DFT results

crystal, symmetry, method, result
CaLaIr2Al, "Imm2, #44", r2SCAN, conventional cell volume (10 atoms) 213.7 Å³
Cu2(PO4)(OH), P21/c, r2SCAN+U, unit cell volume 397.4 Å³; number of formula units Z 4
TaV2W2Mo, "Amm2, #38", PET-OMAD-S (machine-learned potential), volume of the unit cell 180.9 Å³; number of atoms in the cell 12; volume per atom 15.07 Å³
YC2, "P6/mmm, #191", PET-OMat-S (machine-learned potential), unit cell volume 30.38 Å³; number of atoms in the cell 3